First-principles data

When PtNi3Cu2 [P-3m1] is calculated with DFT-r2SCAN, the unit cell volume (12 atoms) is 140.7 Å³.

When In4N3P [P3m1, trigonal] is calculated with DFT-PBEsol, the unit cell volume (8 atoms) is 141.0 Å³.

When Al2In3P2As3 [R3m, rhombohedral] is calculated with PBEsol0, the unit cell volume (hexagonal axes) is 732.6 Å³ and the number of atoms in the cell is 30.

We ran DFT (LDA) on MgNaAs [P4/nmm, tetragonal] and found that its unit cell volume (Z = 2) is 130.7 Å³ and its volume per atom is 21.79 Å³.

When rutile MgF2 [P42/mnm] is calculated with DFT-PBEsol, the unit cell volume (6 atoms) is 65.36 Å³ and the volume per atom is 10.89 Å³.

We ran DFT-r2SCAN on LuOF (lutetium oxyfluoride) [F-43m, cubic] and found that its unit cell volume is 147.5 Å³ and its number of formula units Z is 4.

When Cd2ZnS2Se [Cmc21] is calculated with MACE-MPA-0 (machine-learned potential), the unit cell volume is 607.9 Å³ and the number of atoms in the cell is 24.

We ran DFT-PBEsol on Cr6ZrHfN8 [Fmmm, orthorhombic] (remark: not the ground state) and found that its unit cell volume (64 atoms) is 605.8 Å³.